Simulation summary

Formula	Symmetry	Method	Result
Bi2STeCl2	P3m1	PET-MAD-S 1.6+D3(BJ) (machine-learned potential)	unit cell volume 181.7 Å³; number of atoms in the cell 6
SrIrSi	No. 129	r2SCAN	unit-cell volume (6 atoms) 148.0 Å³
RuTaO5	P4/nmm	r2SCAN+rVV10	conventional cell volume (14 atoms) 201.3 Å³
CaMgRh2N2	No. 69	MS-PBEl	unit cell volume 707.3 Å³; number of atoms in the cell 48